Simulation summary

Task: estimate the HSE06+D3(BJ) result for AsSe (space group C2/c, No. 15) (under 4.5 GPa) (remark: doubtful: it includes the strain energy of another functional's geometry).
Answer: ΔH relative to Cmc21 -139.2 meV per atom